DFT results

AM05 run on HgV2P4O14 (space group P-1) finished: magnetic moment = 2.96 μB per formula unit
r2SCAN+rVV10 run on Zr3N3IF3 (space group P-1) finished: magnetic moment = 0.00 μB per formula unit
r2SCAN+U run on Mn3O4 (trimanganese tetroxide) (space group I41/amd, no. 141) finished: magnetic moment = 0.00 μB per formula unit
DFT-PBE run on PtB (space group P63/mmc) finished: magnetic moment = 0.00 μB per formula unit